Simulation summary

Crystal, Space group, Method, Result
orthorhombic copper germanium selenide, -, r²SCAN, mean Bader charge (Cu) 0.43 e; mean Bader charge (Ge) 0.91 e; mean Bader charge (Se) -0.59 e
trigonal V3Ni4Ga2, No. 164, r²SCAN, mean Bader charge (V) 0.89 e; mean Bader charge (Ni) -0.63 e; mean Bader charge (Ga) -0.08 e
rhombohedral CaNi4O8, No. 166, r2SCAN+U, mean Bader charge (Ca) 1.66 e; mean Bader charge (Ni) 1.48 e; mean Bader charge (O) -0.95 e
orthorhombic CrNi5Rh2, No. 55, r²SCAN, mean Bader charge (Cr) 0.93 e; mean Bader charge (Ni) 0.01 e; mean Bader charge (Rh) -0.49 e
tetragonal Ca2CuAu4Al3, No. 115, r²SCAN, mean Bader charge (Ca) 1.46 e; mean Bader charge (Cu) 0.03 e; mean Bader charge (Au) -1.98 e; mean Bader charge (Al) 1.65 e
Cu10Fe2Sb4S13, I-42m, r²SCAN, mean Bader charge (Cu) 0.52 e; mean Bader charge (Fe) 0.92 e; mean Bader charge (Sb) 1.08 e; mean Bader charge (S) -0.87 e
cubic CrRhZnGa, No. 216, r²SCAN, mean Bader charge (Cr) 0.69 e; mean Bader charge (Rh) -0.97 e; mean Bader charge (Zn) 0.16 e; mean Bader charge (Ga) 0.12 e
orthorhombic BaIr2B2, No. 70, r²SCAN, mean Bader charge (Ba) 1.30 e; mean Bader charge (Ir) -0.69 e; mean Bader charge (B) 0.04 e
TiZn13, C2/m, r²SCAN, mean Bader charge (Ti) 1.16 e; mean Bader charge (Zn) -0.09 e
Ba2Cu2CmNbO8, P4/mmm, r2SCAN+U, mean Bader charge (Ba) 1.59 e; mean Bader charge (Cu) 1.10 e; mean Bader charge (Cm) 2.11 e; mean Bader charge (Nb) 2.86 e; mean Bader charge (O) -1.29 e
hexagonal Sc6IrSb2, No. 189, r²SCAN, mean Bader charge (Sc) 1.37 e; mean Bader charge (Ir) -3.78 e; mean Bader charge (Sb) -2.22 e
orthorhombic Nb3NiB7, No. 63, r²SCAN, mean Bader charge (Nb) 1.45 e; mean Bader charge (Ni) 0.20 e; mean Bader charge (B) -0.65 e
tetragonal CrNiAl2, No. 123, r²SCAN, mean Bader charge (Cr) -0.52 e; mean Bader charge (Ni) -1.74 e; mean Bader charge (Al) 1.13 e
triclinic Li3MgNi3O8, No. 1, r2SCAN+U, mean Bader charge (Li) 0.91 e; mean Bader charge (Mg) 1.73 e; mean Bader charge (Ni) 1.50 e; mean Bader charge (O) -1.12 e
tetragonal Hf2FeCo2IrAl2, No. 115, r²SCAN, mean Bader charge (Hf) 1.51 e; mean Bader charge (Fe) -1.43 e; mean Bader charge (Co) -1.01 e; mean Bader charge (Ir) -2.69 e; mean Bader charge (Al) 1.56 e
orthorhombic Rb2ZrS4, No. 61, r2SCAN+rVV10, mean Bader charge (Rb) 0.82 e; mean Bader charge (Zr) 2.16 e; mean Bader charge (S) -0.95 e